Simulation summary

HgCuAgSiS₄ (space group I4̄) was studied in r²SCAN shifted to the HSE06 gap, where its refractive index extrapolated to infinite wavelength equals 2.65, its ε∞ equals 7.02, its refractive index at 589 nm equals 2.95, its Δn (long-wavelength limit) equals 0.096, its birefringence (λ = 589 nm) equals 0.203 and its lowest photon energy with direct absorption coefficient α_dir ≥ 1 μm⁻¹ equals 1.49 eV.

Within DFT-r2SCAN, GaScS₃ (space group Pnma) (temp. 300 K) is found to have a frequency ω at which the normalized cumulative κL reaches 50% of 47 cm⁻¹ and a frequency ω at which the normalized cumulative κL reaches 90% of 112 cm⁻¹.

Within r²SCAN+rVV10 shifted to the HSE06 gap, Cs3Ca2PuCl9 (space group P-3m1) is found to have a calculated blueshift of the absorption onset from the bandgap of 0.06 eV, a lowest photon energy with direct absorption coefficient α_dir ≥ 10 μm⁻¹ of 7.50 eV, an α_direct at λ = 589 nm of 4.6 per μm and a η_max of an ideal 0.5 μm thick solar cell (direct transitions only) of 26.2 %.

Sn₂CaSb (space group P4/mmm) was studied in r²SCAN+rVV10, where its plasma energy equals 7.13 eV, its √⟨v_F²⟩ equals 10.5 ×10⁵ m/s, its ρλ equals 11.0 ×10⁻¹⁶ Ω m², its smallest principal plasma frequency equals 6.36 eV, its maximum plasma energy ħω_p equals 8.46 eV and its resistivity–mean free path product along the best axis equals 8.07 ×10⁻¹⁶ Ω m².

Within r²SCAN+U, Pu₂CrBa₃O₉ (space group P3m1) is found to have a total magnetic moment per atom of 0.3 μ_B/atom.

Within r²SCAN+U, CoAcCsO₄ (space group P2₁/m) is found to have a paramagnetic Curie temperature θp of -12 K.

Tl2IBr (space group P4/mmm) was studied in r²SCAN+rVV10, where its E_hull equals 46 meV atom⁻¹, its E_coh per atom equals 2.70 eV per atom, its density equals 6.51 g/cm³ and its SOC-corrected formation energy equals -0.711 eV per atom.

Sr6Ge (space group P-3m1) was studied in DFT-r2SCAN, where its max. atomic moment equals 0.47 Bohr magnetons, its saturation magnetization equals 0.00 T, its absolute spin polarisation at the Fermi level equals 0.00 % and its energy gain of the FM state over the most stable alternative spin configuration equals -12 meV per magnetic atom.

C7H7CoNO6 (space group C2/c) was studied in r²SCAN+rVV10, where its square root of the a-axis mean-square displacement of N at 298 K equals 0.097 Å, its b-axis RMS displacement of N at 298 K equals 0.086 Å, its rms displacement of N along c at 298 K equals 0.156 Å, its square root of the a-axis mean-square displacement of H at 298 K equals 0.173 Å, its b-axis RMS displacement of H at 298 K equals 0.149 Å and its rms displacement of H along c at 298 K equals 0.214 Å.

C₄H₉NaO₇ (space group P1̄) was studied in r²SCAN+rVV10, where its max. phonon frequency equals 3663 cm⁻¹, its highest zone-centre LO frequency equals 3663 cm⁻¹, its mean phonon frequency equals 1042 cm⁻¹, its Debye temperature from the first moment of the phonon density of states equals 1999 K, its largest phonon DOS gap equals 863 cm⁻¹ and its energy of zero-point lattice vibrations equals 193.8 meV atom⁻¹.

Within DFT-r2SCAN, YPtF7 (space group P21/c) is found to have a single-crystal elastic constant C11 of 102 GPa, a single-crystal elastic constant C12 of 30.2 GPa, a single-crystal elastic constant C13 of 49.9 GPa, a single-crystal elastic constant C22 of 70.0 GPa, a single-crystal elastic constant C23 of 47.4 GPa and a single-crystal elastic constant C33 of 106 GPa.

YTlFr₂I₆ (space group Fm3̄m) was studied in r²SCAN+rVV10 shifted to the HSE06 gap, where its lowest photon energy with direct absorption coefficient α_dir ≥ 10 μm⁻¹ equals 4.43 eV, its α_direct at λ = 589 nm equals 0.00 per μm and its η_max of an ideal 0.5 μm thick solar cell (direct transitions only) equals 0.1 %.

Within DFT-r2SCAN, a P dopant on a Ge site (P(Ge)) in Si₂GeSn (space group P3̄m1) (1/8 substitution) is found to have a unit-cell parameter a of 4.087 Å, a lattice parameter c of 13.32 Å, an average bond length at the dopant site (4 nearest neighbors) of 2.409 Å and a volume change per atom of -0.492 %.

Ni₉Hf₂Sb (space group P4/mmm) was studied in DFT-r2SCAN (remark: metallic, and in good metals electrons carry most of the heat), where its Pugh's ductility index (B/G) equals 2.10, its longitudinal wave velocity equals 5.35 km/s, its shear-wave speed cs equals 2.89 km/s, its average speed of sound equals 3.22 km/s, its ΘD equals 413 K and its theoretical minimum κL equals 1.1 W/m-K.

Mg6PdBi2 (space group P-62m) was studied in DFT-r2SCAN, where its single-crystal elastic constant C11 equals 67.4 GPa, its single-crystal elastic constant C12 equals 27.8 GPa, its single-crystal elastic constant C13 equals 49.6 GPa, its single-crystal elastic constant C33 equals 42.6 GPa and its single-crystal elastic constant C44 equals 16.2 GPa.

Within r²SCAN+U, HfFe₂Ba₃O₈ (space group P3̄m1) is found to have a maximum local spin magnetic moment μ_spin within a sphere of 3.63 Bohr magnetons.